First-principles data

When Sc2YN3 (I4/mmm) is calculated with PBEsol, the lowest optical phonon frequency at Γ (imaginary shown as negative) is 65.14 cm⁻¹, the average linear thermal expansion coefficient at 300 K is 9.531 ppm/K, the average Grüneisen parameter at 300 K is 2.038, the constant-pressure heat capacity (Cp) at 300 K is 121.56 J/(mol K) and the S at 298.15 K is 111.66 J/(mol K).

When cubic LuH2 is calculated with PBEsol, the lowest optical phonon frequency at Γ (imaginary shown as negative) is 1001 cm⁻¹, the average linear thermal expansion coefficient at 300 K is 5.846 ppm/K, the average Grüneisen parameter at 300 K is 0.991, the constant-pressure heat capacity (Cp) at 300 K is 32.28 J/(mol K) and the S at 298.15 K is 44.28 J/(mol K).